Simulation summary

Task: estimate the r2SCAN+rVV10 result for BaZnP (C2/m).
Answer: unit cell volume 326.9 Å³, number of formula units Z 4 and volume per atom 27.24 Å³

Q: What does r2SCAN+U give for LuBi2InO6 (#146)?
A: The unit cell volume (hexagonal axes, 30 atoms) is 446.1 Å³.

Task: estimate the SevenNet-0 (machine-learned potential) result for FeCo3Ni3 (#160).
Answer: unit cell volume (hexagonal axes, 21 atoms) 221.4 Å³

Task: estimate the r2SCAN+rVV10 result for La2Co2S5 (#115).
Answer: volume of the conventional unit cell 200.6 Å³ and number of formula units Z 1

Q: What does DFT (PBEsol) give for Cd3ZnS4 (P3m1)?
A: The volume of the conventional unit cell (8 atoms) is 186.3 Å³ and the volume per atom is 23.29 Å³.

Task: estimate the r2SCAN50 result for Na6AgAuO2 (#187).
Answer: unit cell volume (Z = 1) 237.0 Å³ and volume per atom 23.70 Å³

Q: What does DFT (PBE) give for Sr4TeSe3 (#221)?
A: The volume of the unit cell is 266.5 Å³, the number of formula units Z is 1 and the volume per atom is 33.32 Å³.

Q: What does DFT (r2SCAN) give for LaAgGa (#51)?
A: The conventional cell volume (6 atoms) is 148.5 Å³.

Q: What does DFT (PBEsol) give for Si3C4 (#12)?
A: The unit cell volume is 278.9 Å³ and the number of atoms in the cell is 28.

Q: What does BLYP+SOC give for LiHfPdIn (F-43m)?
A: The volume of the unit cell is 288.3 Å³, the number of formula units Z is 4 and the volume per atom is 18.02 Å³.

Task: estimate the DFT (PBE) result for Zr2SI2 (P-3m1).
Answer: unit-cell volume (Z = 1) 145.6 Å³

Task: estimate the DFT (r2SCAN) result for HfIn3N4 (#221).
Answer: unit cell volume 102.1 Å³ and number of formula units Z 1

Q: What does MACE-MPA-0 (machine-learned potential) give for HgCd2ZnO4 (P3m1)?
A: The volume of the unit cell is 129.3 Å³, the number of formula units Z is 1 and the volume per atom is 16.17 Å³.

Q: What does rVV10 give for Mn2Mo3O8 (#186)?
A: The conventional cell volume (26 atoms) is 303.4 Å³ and the volume per atom is 11.67 Å³.

Q: What does DFT (r2SCAN) give for NaSn2As2 (#166)?
A: The cell volume V (hexagonal axes) is 389.4 Å³ and the number of formula units Z is 3.

Task: estimate the WC result for TiRuFeAl (#216).
Answer: unit-cell volume 208.2 Å³ and number of atoms in the cell 16